Simulation summary

| Compound | Space group | Theory | Remark | Result |
|---|---|---|---|---|
| melt-quenched amorphous Zr0.61Ta0.33Nb0.06Ox | - | r²SCAN+rVV10 | a learned potential made the glass | dens. 6.310 g/cc; E-modulus 115.157 GPa; cation coordination number (mean) 6.280; mean nearest-neighbour bond distance 2.080 Å; E_form -3.379 eV atom⁻¹ |
| AuCu2La | P4/mmm | DFT (r2SCAN) | - | crystallographic density D_x 9.486 g/cc; mean nearest-neighbour distance 3.049 Å; a-axis lattice constant 4.312 Å; unit cell dimension c 4.359 Å; average nearest-neighbor distance at the 12-coordinate Cu site 3.060 Å |
| Ba2InAsS5 | Cmc21 | r²SCAN+rVV10 | - | crystallographic density D_x 4.48 g/cc |
| Ti4Co7Si6 | Im-3m | DFT (r2SCAN) | - | crystallographic density D_x 6.25 g/cc; energy above the lowest-energy combination of other phases 20 meV atom⁻¹; cohesive energy per atom 5.35 eV atom⁻¹; total density of states (TDOS) at E_F 0.59 per eV per atom |
| Fe7GaNi8 | I4/mmm | DFT (r2SCAN) | - | crystallographic density D_x 8.57 g/cc; energy above the lowest-energy combination of other phases 16 meV atom⁻¹; cohesive energy per atom 4.67 eV atom⁻¹; total density of states (TDOS) at E_F 0.57 per eV per atom |
| melt-quenched amorphous AlSrOx (Al:Sr = 78:22) | - | r²SCAN+rVV10 | a learned potential made the glass | dens. 3.407 g/cc; E-modulus 105.081 GPa; cation coordination number (mean) 4.870; mean nearest-neighbour bond distance 2.045 Å; E_form -3.253 eV atom⁻¹ |
| O5RuY2 | C2/m | r²SCAN+rVV10 | - | crystallographic density D_x 5.74 g/cc; energy above the lowest-energy combination of other phases 29 meV atom⁻¹; cohesive energy per atom 6.62 eV atom⁻¹ |
| melt-quenched amorphous Hf0.55Ba0.39La0.06Ox | - | r²SCAN+rVV10 | a learned potential made the glass | dens. 7.300 g/cc; E-modulus 80.206 GPa; cation coordination number (mean) 6.377; mean nearest-neighbour bond distance 2.403 Å; E_form -3.557 eV atom⁻¹ |